In2Si (space group I4/mcm) by DFT (PBEsol) → bulk resistivity × MFP, c direction 6.584 10⁻¹⁶ Ω m²